crystal & space group & system & method & remark & result \\
\hline
In3AlSb4 & I-42m & - & r²SCAN+rVV10 & - & specific isochoric heat capacity c$_{v}$ at T = 298 K 0.222 J/g·K \\
WCoB & Pnma & holes & HSE06 with spin–orbit coupling & - & peak relaxation-time-normalized power factor at 900 K 0.10 ×10¹⁰ W/(m K² s) \\
LiPuO$_{2}$(AsO$_{4}$) & P$\bar{1}$, No. 2 & - & r²SCAN & - & conduction-band density-of-states effective mass 9.8 m₀; electron effective density of states (Nc) at 300 K 7.7e+20 cm^-3; spacing of the two lowest conduction bands in the spin channel of the CBM 0.05 eV; separation between the spin-up and spin-down conduction band minima 0.33 eV; effective hole mass 7.7 m₀; m*$_{DOS}$,h 8.2 m₀ \\
RuGe & Pm$\bar{3}$m, No. 221 & - & r²SCAN & doubtful: differences from other cells or methods may come from unequal k-meshes, smearings or other settings & α$_{V}$/3 (300 K) 9.134 10⁻⁶/K; overall Grueneisen parameter (T = 300 K) 2.301 \\
Ca$_{3}$PtSi$_{3}$ & C2/m, No. 12 & (010) facet, terminated by Ca$_{3}$PtSi$_{3}$ over Ca$_{3}$PtSi$_{3}$ & r²SCAN & - & surface relaxation Δz of the outer Ca atoms (relative to the slab center, outward positive) 0.08 Å; surface relaxation Δz of the outer Pt atoms (relative to the slab center, outward positive) -0.32 Å \\
Sc3Pd4P4 & Immm & - & r²SCAN & - & scandium 3d density of states at the Fermi energy per eV per scandium atom 0.40; palladium 4d density of states at the Fermi energy per eV per palladium atom 0.19; phosphorus 3p density of states at the Fermi energy per eV per phosphorus atom 0.19 \\
CuZn2AlS4 & I-42m & - & Boltzmann equation in r²SCAN & - & proportion of κ$_{L}$ due to wave-like phonon tunnelling at 300 K (Boltzmann equation, r2SCAN) 1.31 %; lattice thermal conductivity anisotropy κ$_{max}$/κ$_{min}$ at 300 K (r2SCAN) 1.01; lattice thermal conductivity along the least conductive direction at 300 K (r2SCAN) 12.13 W m-1 K-1; mean relative phonon linewidth at 300 K (r2SCAN) 2.4 %; BTE-calculated mean phonon thermal conductivity κ$_{ph}$ at 300 K using the r²SCAN functional 12.18 W m-1 K-1 \\
ZrScB$_{4}$ & P6/mmm, No. 191 & - & HSE & - & density of states within about 0.2 eV of the Fermi energy 0.197 states/eV per atom \\
FePt$_{3}$Ga & C2/c, No. 15 & - & r²SCAN & - & volume magnetization μ$_{0M}$ 0.62 T; spin polarization P at the Fermi energy -28 % \\
calcite-type ZnCO$_{3}$ & - & hole-type charge carriers & HSE06 with spin–orbit coupling & - & Seebeck coefficient at 900 K and a carrier concentration of 1e+18 cm⁻³ 843 μV K⁻¹; Seebeck coefficient at 900 K and a carrier concentration of 1e+19 cm⁻³ 645 μV K⁻¹; Seebeck coefficient at 900 K and a carrier concentration of 1e+20 cm⁻³ 447 μV K⁻¹; Seebeck coefficient at 900 K and a carrier concentration of 1e+21 cm⁻³ 250 μV K⁻¹ \\
ZrSe$_{3}$ & P2$_{1}$/m, No. 11 & - & r²SCAN & - & mean optical dielectric constant 9.30; average static dielectric constant 12.4; average polar optical phonon (POP) energy 27 meV; ⟨ħω_ph⟩ 19 meV \\
ZrPtGa & P$\bar{6}$2m, No. 189 & - & r²SCAN & - & volume 17.6 A^3/atom \\
AsSe2 & C2/m & - & HSE06 with spin–orbit coupling & - & intrinsic carrier concentration at 600 K 2.1e+15 cm^-3; intrinsic carrier concentration at 900 K 1.4e+17 cm^-3 \\
Mn3Sn & P63/mmc & at 6 GPa & PBEsol+SOC & - & magnetic moment 1.20 μB per atom \\
double-layer TiSe$_{3}$ & - & - & r²SCAN+rVV10 & - & normal stiffness 62.9 GPa/nm; tangential stiffness 15.2 GPa/nm; interlayer gap d$_{gap}$ (nucleus to nucleus) 3.189 Å \\
C$_{17}$H$_{10}$F$_{4}$N$_{2}$ & P$\bar{1}$, No. 2 & - & r²SCAN+rVV10 shifted to the HSE06 gap & - & calculated excess of the optical onset over the energy gap 0.03 eV; photon energy hν at the 10 per micron onset of direct absorption 3.22 eV; optical absorption coefficient for vertical transitions at a wavelength of 589 nm 0.00 per μm; ideal solar cell efficiency for a 0.5 μm thick absorber with direct absorption only 5.6 % \\